Computed values

We ran GGA-PBEsol on orthorhombic Ba2SiO4 and found that its volume of the unit cell (28 atoms) is 441.3 Å³ and its volume per atom is 15.76 Å³.
We ran r²SCAN on SiSn (space group P63mc) and found that its volume of the unit cell is 435.4 Å³ and its number of formula units Z is 8.
When Cd4Se2STe (space group Pm) is calculated with r²SCAN, the volume of the unit cell (8 atoms) is 235.5 Å³ and the volume per atom is 29.44 Å³.
We ran r²SCAN on KVF6 (space group P-31c) and found that its volume of the unit cell (16 atoms) is 258.1 Å³.
We ran PET-OMat-S (machine-learned potential) on C4H14Br2CoN2O6 (space group P21/c) and found that its volume of the unit cell (58 atoms) is 674.3 Å³.
When TaV4B6 (space group Cmmm) is calculated with r²SCAN, the volume of the unit cell is 199.1 Å³, the number of atoms in the cell is 22 and the volume per atom is 9.050 Å³.
When Ni6Be3Si (space group P4/mmm) is calculated with r²SCAN, the volume of the unit cell is 187.4 Å³ and the number of formula units Z is 2.
We ran GGA-PBEsol on L12 Pd3Au (space group Pm-3m) and found that its volume of the unit cell is 60.55 Å³ and its number of atoms in the cell is 4.